When Pb₂STe (No. 12) is calculated with PET-OMat-S (machine-learned potential), the cell volume V is 748.3 Å³, the number of atoms in the cell is 24 and the volume per atom is 31.18 Å³.
When La4InSbS9 (P41212) is calculated with PBE0, the cell volume V (Z = 8) is 3031 Å³.